First-principles data

| Formula | Space group | Functional | Result |
|---|---|---|---|
| Ba₃Pt₄In₂Ga₂ | No. 164 | DFT-r2SCAN | energy above hull 116 meV/atom; cohesive energy 4.33 eV/atom; states at Fermi level 0.53 per eV per atom; unenhanced Sommerfeld coefficient 13.8 mJ/(mol K²); density 8.79 g/cm³; formation energy with spin-orbit coupling -0.727 eV/atom |
| CsPdSe | No. 12 | r²SCAN+rVV10 | energy above hull 56 meV/atom; cohesive energy 3.48 eV/atom; states at Fermi level 0.24 per eV per atom; unenhanced Sommerfeld coefficient 1.71 mJ/(mol K²); density 5.65 g/cm³ |